Simulation summary

Formula	Space group	Functional	Result
CrPSeS3	C2/m	r²SCAN+rVV10	Se a-axis RMS displacement at 298 K 0.091 Å; rms displacement of Se along the b axis at 298 K 0.096 Å; root mean square atomic displacement (Se, ∥ c, 298 K) 0.102 Å; S a-axis RMS displacement at 298 K 0.097 Å; rms displacement of S along the b axis at 298 K 0.102 Å; root mean square atomic displacement (S, ∥ c, 298 K) 0.116 Å
Ba₂Cu₂CoO₂S₂	I4/mmm	r2SCAN	root mean square atomic displacement (O, ∥ c, 298 K) 0.113 Å; rms vibrational amplitude of oxygen in a direction perpendicular to c at 298 K 0.090 Å; root mean square atomic displacement (S, ∥ c, 298 K) 0.103 Å; rms vibrational amplitude of sulfur in a direction perpendicular to c at 298 K 0.091 Å
chalcopyrite InGaP2	I-42d	r2SCAN	root mean square atomic displacement (In, ∥ c, 298 K) 0.095 Å; rms vibrational amplitude of indium in a direction perpendicular to c at 298 K 0.092 Å; root mean square atomic displacement (Ga, ∥ c, 298 K) 0.087 Å; rms vibrational amplitude of gallium in a direction perpendicular to c at 298 K 0.089 Å; root mean square atomic displacement (P, ∥ c, 298 K) 0.085 Å; rms vibrational amplitude of phosphorus in a direction perpendicular to c at 298 K 0.085 Å
magnesium manganese indium sulfide Mg₂MnIn₃S₈	C2/m	r2SCAN	Mg a-axis RMS displacement at 298 K 0.103 Å; rms displacement of Mg along the b axis at 298 K 0.106 Å; root mean square atomic displacement (Mg, ∥ c, 298 K) 0.102 Å; Mn a-axis RMS displacement at 298 K 0.105 Å; rms displacement of Mn along the b axis at 298 K 0.093 Å; root mean square atomic displacement (Mn, ∥ c, 298 K) 0.088 Å
CsLa2CuSe4	Cmcm	r²SCAN+rVV10	Cu a-axis RMS displacement at 298 K 0.143 Å; rms displacement of Cu along the b axis at 298 K 0.128 Å; root mean square atomic displacement (Cu, ∥ c, 298 K) 0.114 Å; Se a-axis RMS displacement at 298 K 0.095 Å; rms displacement of Se along the b axis at 298 K 0.105 Å; root mean square atomic displacement (Se, ∥ c, 298 K) 0.110 Å
barium diselenide	C2/c	r²SCAN+rVV10	Ba a-axis RMS displacement at 298 K 0.126 Å; rms displacement of Ba along the b axis at 298 K 0.130 Å; root mean square atomic displacement (Ba, ∥ c, 298 K) 0.124 Å; Se a-axis RMS displacement at 298 K 0.123 Å; rms displacement of Se along the b axis at 298 K 0.141 Å; root mean square atomic displacement (Se, ∥ c, 298 K) 0.139 Å
Cu₂NiSiS₄	Fmm2	r2SCAN	Si a-axis RMS displacement at 298 K 0.082 Å; rms displacement of Si along the b axis at 298 K 0.081 Å; root mean square atomic displacement (Si, ∥ c, 298 K) 0.085 Å; S a-axis RMS displacement at 298 K 0.089 Å; rms displacement of S along the b axis at 298 K 0.086 Å; root mean square atomic displacement (S, ∥ c, 298 K) 0.090 Å
triplite (manganese(II) phosphate fluoride)	-	r²SCAN+U	Mn a-axis RMS displacement at 298 K 0.089 Å; rms displacement of Mn along the b axis at 298 K 0.095 Å; root mean square atomic displacement (Mn, ∥ c, 298 K) 0.085 Å; P a-axis RMS displacement at 298 K 0.073 Å; rms displacement of P along the b axis at 298 K 0.069 Å; root mean square atomic displacement (P, ∥ c, 298 K) 0.071 Å
BiGa2Al(BO3)4	C2	r2SCAN	O a-axis RMS displacement at 298 K 0.079 Å; rms displacement of O along the b axis at 298 K 0.072 Å; root mean square atomic displacement (O, ∥ c, 298 K) 0.074 Å
copper hydrogen selenite	P2₁/c	r²SCAN+rVV10	Se a-axis RMS displacement at 298 K 0.124 Å; rms displacement of Se along the b axis at 298 K 0.102 Å; root mean square atomic displacement (Se, ∥ c, 298 K) 0.121 Å; O a-axis RMS displacement at 298 K 0.146 Å; rms displacement of O along the b axis at 298 K 0.132 Å; root mean square atomic displacement (O, ∥ c, 298 K) 0.142 Å
MgAlO(PO₄)	P2₁/c	r2SCAN	Mg a-axis RMS displacement at 298 K 0.087 Å; rms displacement of Mg along the b axis at 298 K 0.075 Å; root mean square atomic displacement (Mg, ∥ c, 298 K) 0.081 Å; Al a-axis RMS displacement at 298 K 0.071 Å; rms displacement of Al along the b axis at 298 K 0.069 Å; root mean square atomic displacement (Al, ∥ c, 298 K) 0.071 Å
C₂H₃BF₄LiN	P2₁/c	r²SCAN+rVV10	H a-axis RMS displacement at 298 K 0.316 Å; rms displacement of H along the b axis at 298 K 0.302 Å; root mean square atomic displacement (H, ∥ c, 298 K) 0.320 Å; F a-axis RMS displacement at 298 K 0.210 Å; rms displacement of F along the b axis at 298 K 0.226 Å; root mean square atomic displacement (F, ∥ c, 298 K) 0.212 Å
lithium magnesium alanate	P2₁/c	r2SCAN	Al a-axis RMS displacement at 298 K 0.145 Å; rms displacement of Al along the b axis at 298 K 0.146 Å; root mean square atomic displacement (Al, ∥ c, 298 K) 0.151 Å; H a-axis RMS displacement at 298 K 0.224 Å; rms displacement of H along the b axis at 298 K 0.231 Å; root mean square atomic displacement (H, ∥ c, 298 K) 0.225 Å
ruthenium aluminum boride Ru₃Al₂B₂	Cmmm	r2SCAN	B a-axis RMS displacement at 298 K 0.063 Å; rms displacement of B along the b axis at 298 K 0.074 Å; root mean square atomic displacement (B, ∥ c, 298 K) 0.077 Å
CaFe₃O(PO₄)₃	P2₁/m	r²SCAN+U	Ca a-axis RMS displacement at 298 K 0.095 Å; rms displacement of Ca along the b axis at 298 K 0.087 Å; root mean square atomic displacement (Ca, ∥ c, 298 K) 0.089 Å; Fe a-axis RMS displacement at 298 K 0.079 Å; rms displacement of Fe along the b axis at 298 K 0.066 Å; root mean square atomic displacement (Fe, ∥ c, 298 K) 0.076 Å
6H-perovskite Ba₃ZnIr₂O₉	-	r2SCAN	root mean square atomic displacement (Ba, ∥ c, 298 K) 0.089 Å; rms vibrational amplitude of barium in a direction perpendicular to c at 298 K 0.083 Å; root mean square atomic displacement (Zn, ∥ c, 298 K) 0.080 Å; rms vibrational amplitude of zinc in a direction perpendicular to c at 298 K 0.080 Å; root mean square atomic displacement (Ir, ∥ c, 298 K) 0.060 Å; rms vibrational amplitude of iridium in a direction perpendicular to c at 298 K 0.062 Å